Computed values

CoSnF6 [R-3] by hybrid DFT (HSE06) => computed band gap 4.18 eV
C4CrSi2W [P3m1] by HISS => computed band gap 0.00 eV
HgIn5Br6 [C2/m] by hybrid DFT (HSE06) => computed band gap 0.58 eV
Sc2Sn2Zn [P4/mbm] by hybrid DFT (HSE06) => computed band gap 0.00 eV